Calculated properties

## monoclinic Cr3O5Rb (P21/m)
DFT (r2SCAN) results
volume of the conventional unit cell: 211.0 Å³
number of atoms in the cell: 18

## tetragonal Au8Ni (I4/mmm)
DFT-PBEsol results
unit-cell volume (Z = 2): 293.4 Å³

## trigonal Mo2S12Se2W (P312)
HSE06+D3 results
unit cell volume (51 atoms): 1176 Å³

## monoclinic Be2STe3Zn2 (Cm)
BEEF-vdW results
unit cell volume: 386.7 Å³
number of formula units Z: 2

## InCu4Sn (F-43m)
MS1 results
unit cell volume: 354.0 Å³
number of formula units Z: 4
volume per atom: 14.75 Å³

## tetragonal Co2O4Zr (I41/a)
DFT (r2SCAN) results
unit cell volume (Z = 4): 291.8 Å³
volume per atom: 10.42 Å³

## trigonal B2BaO6Si (P32)
DFT (r2SCAN) results
conventional cell volume: 321.3 Å³
number of formula units Z: 3

## monoclinic Ni3PdSe8 (C2/m)
r2SCAN+rVV10 results
cell volume: 477.8 Å³
number of formula units Z: 2

## rhombohedral Al2In2N3Sb (R3m)
DFT (r2SCAN) results
unit cell volume (hexagonal axes, 24 atoms): 397.8 Å³

## rhombohedral BaCa2In2Zn2 (R-3m)
PET-MAD-S 1.6 (machine-learned potential) results
unit cell volume (hexagonal axes, 21 atoms): 628.7 Å³

## orthorhombic AlCuZn2 (Pmmn)
DFT-PBEsol results
conventional cell volume (Z = 2): 108.0 Å³

## hexagonal S4TaW (P-6m2)
DFT (LDA) results
unit cell volume (Z = 1): 105.5 Å³

## rhombohedral BaTiO3 (R3m)
DFT (r2SCAN) results
volume of the conventional unit cell (hexagonal axes): 195.4 Å³
number of formula units Z: 3

## Cl6Cs2LuNa double perovskite
PBE0 results
unit-cell volume: 1249 Å³
number of formula units Z: 4

## monoclinic Fe2H3KMo2O10 (C2/m)
r2SCAN+U results
unit cell volume (Z = 2): 446.0 Å³
volume per atom: 12.39 Å³

## orthorhombic MoNbTaW (Cmm2)
r2SCAN+SOC results
cell volume V: 133.7 Å³
number of formula units Z: 2
volume per atom: 16.72 Å³

## tetragonal Te5Tl2 (I4/m)
PET-OMAD-S (machine-learned potential) results
unit cell volume (Z = 2): 474.2 Å³

## TiNbRh2Cu (Ama2)
r2SCAN+rVV10 results
cell volume V: 616.4 Å³
number of atoms in the cell: 40

## monoclinic BaO6Sr2Zn3 (C2)
DFT (r2SCAN) results
volume of the unit cell: 376.7 Å³
number of atoms in the cell: 24
volume per atom: 15.70 Å³

## sulvanite (Cu3S4V)
r2SCAN+rVV10 results
volume of the unit cell: 152.0 Å³
number of formula units Z: 1

## rhombohedral LiS2Sb (R-3m)
r2SCAN+D3(BJ) results
unit-cell volume (hexagonal axes): 237.6 Å³
number of atoms in the cell: 12

## SrZnH (Cmcm)
r2SCAN+rVV10 results
volume of the unit cell (12 atoms): 256.8 Å³

## monoclinic Bi2Fr2Ga2O (C2/m)
hybrid DFT (HSE06) results
volume of the conventional unit cell (Z = 2): 473.8 Å³

## tetragonal O6Pb2TaY (P4/mmm)
PET-OMat-S (machine-learned potential) results
unit-cell volume (Z = 1): 150.0 Å³

## rhombohedral AgI2Na (R-3m)
DFT (r2SCAN) results
volume of the conventional unit cell (hexagonal axes): 373.9 Å³
number of formula units Z: 3

## trigonal Co5Ge (P-3m1)
DFT-PBEsol results
cell volume V: 65.14 Å³
number of formula units Z: 1

## orthorhombic LiO8V5 (Pmna)
DFT (r2SCAN) results
cell volume V: 289.5 Å³
number of formula units Z: 2

## monoclinic LaMoN3 (C2/c)
DFT-PBEsol results
unit cell volume (40 atoms): 636.8 Å³
volume per atom: 15.92 Å³

## cubic ZnWO4 (zinc tungstate) (Fd-3m)
hybrid DFT (HSE06) results
conventional cell volume: 642.2 Å³
number of atoms in the cell: 48
volume per atom: 13.38 Å³

## SnSi8C (R3m)
vdW-DF3-opt2 results
unit-cell volume (hexagonal axes, Z = 3): 586.3 Å³

## tetragonal N2Sr2Zn (I4/mmm)
optB88-vdW results
volume of the unit cell (Z = 2): 193.4 Å³

## rhombohedral AlLaO6P2 (R-3m)
MACE-MPA-0+D3(BJ) (machine-learned potential) results
volume of the conventional unit cell (hexagonal axes, Z = 3): 346.2 Å³